Calculated properties

- HfIn (P4/nmm): DFT (r2SCAN) conventional cell volume (Z = 2) 90.41 Å³
- La4Au (I4/m): DFT (r2SCAN) unit cell volume 340.1 Å³, number of formula units Z 2, volume per atom 34.01 Å³